Calculations on the cubic SrMg(100)/rhombohedral KLaO2(10-14) interface with r2SCAN+rVV10 yield a closest atomic contact across the interface of 1.99 Å and an interface dipole Δ of 2.38 eV. Calculations on C18H18Cl2N2O2 in P-1 with r2SCAN+rVV10 yield an elastic constant C45 of 0.5 GPa, an elastic constant C46 of -0.1 GPa and an elastic constant C56 of 1.4 GPa. Calculations on Ba2YSnO6 in Fm-3m with DFT (r2SCAN) yield a plasma frequency of 1.66 eV, a root-mean-square Fermi velocity of 1.68 ×10⁵ m/s, a product of resistivity and mean free path of 33.2 ×10⁻¹⁶ Ω m² and a degree of spin polarization of the current of -100 %. Calculations on electrons as charge carriers in CaGeF6 in Fm-3m with r2SCAN with spin–orbit coupling yield a maximum S²σ/τ at room temperature of 3.4 ×10¹⁰ W/(m K² s), a maximum S²σ/τ at 600 K of 9.2 ×10¹⁰ W/(m K² s) and a maximum S²σ/τ at 900 K of 16 ×10¹⁰ W/(m K² s). With r2SCAN+rVV10, we obtain for C18H20Cu2I2N2O4S2 in P-1 a hull distance of 185 meV per atom, a cohesive energy per atom of 4.72 eV/atom, a mass per unit volume of 2.40 g/cm3 and a formation energy with SOC of -0.239 eV/atom. With DFT (PBEsol), we obtain for AgCuZn2 in P4/mmm an elastic stiffness c13 of 120.3 GPa, an elastic stiffness c33 of 132.4 GPa, an elastic stiffness c44 of 78.45 GPa, a direction-averaged Drude plasma frequency of 9.017 eV, a Drude ħω_p (ab-plane component) of 9.210 eV and a Drude plasma energy ħω_p along the c axis of 8.618 eV. Calculations on ZrNb14W in Cmmm with DFT (r2SCAN) yield a DOS(E_F) (with SOC) of 1.36 per eV per atom and a SOC-corrected cohesive energy of 6.35 eV/atom. With DFT (LDA), we obtain for Ti4AuSiC2 in P-6m2 a cell volume per atom of 12.8 Å^3/atom.